F-43m ZnSe(100) on Immm K2PtS2(011) by r2SCAN+rVV10 -> work of separation per unit area 0.781 J m-2, shortest interfacial contact distance 2.38 Å, interface dipole potential 2.48 eV
Cu(111) on a Nb-ended NbB₂(0001) (aluminium diboride type) substrate by r2SCAN+rVV10 -> interface separation energy 4.28 J m-2, work of adhesion (limited to the metal's work of cohesion) 3.71 J m-2, equilibrium contact angle 0 deg, interface distance d_int 2.16 Å
W(110) on PbO(001) (litharge structure) by r2SCAN+rVV10 (remark: this method failed its lab check) -> interface separation energy 1.00 J m-2, work of adhesion (limited to the metal's work of cohesion) 1.00 J m-2, equilibrium contact angle 138 deg
LaTaO₄(001) on top of CoF₂(100), lattice match 2 by r2SCAN+rVV10 -> work of separation per unit area 1.56 J m-2, shortest interfacial contact distance 1.94 Å, interface dipole potential -2.34 eV
Pb(001) on a TaN(101̄1) (ε-TaN structure) substrate by r2SCAN+rVV10 -> interface separation energy 1.38 J m-2, work of adhesion (limited to the metal's work of cohesion) 0.93 J m-2, equilibrium contact angle 0 deg, interface distance d_int 1.96 Å
Cu(111) on a CeO₂(111) (fluorite type) substrate by r2SCAN+rVV10 (remark: this method failed a lab check: a work of adhesion's change between two substrates) -> interface separation energy 1.21 J m-2, work of adhesion (limited to the metal's work of cohesion) 1.21 J m-2, equilibrium contact angle 110 deg
Cd(0001) on an In₂O₃(110) (bixbyite structure) substrate by r2SCAN+rVV10 (remark: this method failed a lab check: a work of adhesion's change between two substrates) -> interface separation energy 1.05 J m-2, work of adhesion (limited to the metal's work of cohesion) 0.92 J m-2, equilibrium contact angle 0 deg
Zr₃AlN(001) on top of RbLuS₂(0001) by r2SCAN+rVV10 (remark: this method failed a lab check: work of separation) -> work of separation per unit area 0.26 J m-2
Fm-3m Ag(111) on Pmn21 Cu2CdSiSe4(010) by r2SCAN+rVV10 (remark: this method failed a lab check: work of separation) -> work of separation per unit area 0.819 J m-2
Al(111) on top of Lu(0001) by r2SCAN+rVV10 -> work of separation per unit area 2.75 J m-2, shortest interfacial contact distance 2.81 Å, work function of Al minus that of Lu 0.489 eV
BiTaO₄(110) on top of hexagonal BN(0001) by r2SCAN+rVV10 -> work of separation per unit area 0.242 J m-2, shortest interfacial contact distance 2.51 Å, interface dipole potential 0.148 eV
PtSb(101̄0) on top of WS₂(0001) by r2SCAN+rVV10 (remark: this method failed a lab check: work of separation) -> work of separation per unit area 0.33 J m-2
Pm-3m Na3OCl(100) on Cmce P(010) by r2SCAN+rVV10 -> work of separation per unit area 0.537 J m-2, shortest interfacial contact distance 2.80 Å, interface dipole potential -1.22 eV
K(110) on HfO2(001) (baddeleyite structure) by r2SCAN+rVV10 (remark: this method failed a lab check: a work of adhesion's change between two substrates) -> interface separation energy 0.62 J m-2, work of adhesion (limited to the metal's work of cohesion) 0.26 J m-2, equilibrium contact angle 0 deg
Ni₃P(110) on top of SiGe(110) by r2SCAN+rVV10 (remark: this method failed a lab check: work of separation) -> work of separation per unit area 2.24 J m-2
LaRh(010) on top of CoAl(110) by r2SCAN+rVV10 -> work of separation per unit area 2.55 J m-2, shortest interfacial contact distance 2.47 Å, work function of LaRh minus that of CoAl -2.08 eV
Ni₃B(010) on top of body-centered cubic W(110), lattice match 2 by r2SCAN+rVV10 -> work of separation per unit area 5.66 J m-2, shortest interfacial contact distance 2.36 Å, work function of Ni₃B minus that of W -0.135 eV
R32 Ni3Se2(01-12) on Pca21 HfO2(110) by r2SCAN+rVV10 (remark: this method failed a lab check: work of separation) -> work of separation per unit area 0.49 J m-2
BaNbO₃(100) on top of Rh(100) by r2SCAN+rVV10 -> work of separation per unit area 3.00 J m-2, shortest interfacial contact distance 2.22 Å, work function of BaNbO₃ minus that of Rh -2.74 eV
OsSb₂(101) on top of PbS(100) by r2SCAN+rVV10 -> work of separation per unit area 0.950 J m-2, shortest interfacial contact distance 2.38 Å, interface dipole potential 0.846 eV
P42/nmc HfO2(100) on P42/n Ag4SiO4(111) by r2SCAN+rVV10 -> work of separation per unit area 1.52 J m-2, shortest interfacial contact distance 2.05 Å, interface dipole potential -0.90 eV
Fm-3m ScAs(100) on Fm-3m Ni(100) by r2SCAN+rVV10 -> work of separation per unit area 2.79 J m-2, shortest interfacial contact distance 2.37 Å, work function of ScAs minus that of Ni -0.71 eV
Ti₅Si₃(101̄0) on top of VRh₃(110) by r2SCAN+rVV10 -> work of separation per unit area 5.60 J m-2, shortest interfacial contact distance 2.31 Å, work function of Ti₅Si₃ minus that of VRh₃ -0.32 eV
LaB₆(111) on top of body-centered cubic W(111) by r2SCAN+rVV10 -> work of separation per unit area 3.00 J m-2, shortest interfacial contact distance 2.05 Å, work function of LaB₆ minus that of W -0.42 eV
La₂Hf₂O₇(110) on top of Ba₂ZnSb₂(011) by r2SCAN+rVV10 -> work of separation per unit area 0.433 J m-2, shortest interfacial contact distance 2.09 Å, interface dipole potential -0.658 eV
CuAu(101) on a B-ended NbB₂(0001) (aluminium diboride type) substrate by r2SCAN+rVV10 -> interface separation energy 2.71 J m-2, work of adhesion (limited to the metal's work of cohesion) 2.71 J m-2, equilibrium contact angle 22 deg, interface distance d_int 2.01 Å
Ge₂As₂Te₅(0001) on top of MgS(100) by r2SCAN+rVV10 -> work of separation per unit area 0.373 J m-2, shortest interfacial contact distance 3.19 Å, interface dipole potential -0.0539 eV
Cmcm La3TaO7(100) on I-4 Cu2ZnSnS4(001) by r2SCAN+rVV10 -> work of separation per unit area 1.79 J m-2, shortest interfacial contact distance 1.98 Å, interface dipole potential -2.96 eV
PdSi(011) on top of Cu(111) by r2SCAN+rVV10 -> work of separation per unit area 2.86 J m-2, shortest interfacial contact distance 2.20 Å, work function of PdSi minus that of Cu -0.0591 eV
Fm-3m Li2Te(110) on F-43m BAs(110) by r2SCAN+rVV10 -> work of separation per unit area 0.775 J m-2, shortest interfacial contact distance 2.42 Å, interface dipole potential -1.53 eV
Cu₂SnTe₃(121) on top of ScAlN₂(100) [wurtzite (11-20)] by r2SCAN+rVV10 (remark: this method failed a lab check: work of separation) -> work of separation per unit area 1.21 J m-2
NbO₂(100) on top of AgInSe₂(101) by r2SCAN+rVV10 -> work of separation per unit area 0.808 J m-2, shortest interfacial contact distance 2.15 Å, interface dipole potential -1.07 eV